When KNaAu2O4 (space group C2/m) is calculated with r²SCAN+rVV10, the total spin moment is 0.00 μB/formula unit.

When tetragonal ZnGdPtGe2 (space group I-4m2, No. 119) is calculated with r²SCAN (remark: another spin order may be lower), the total spin moment is 7.07 μB/formula unit.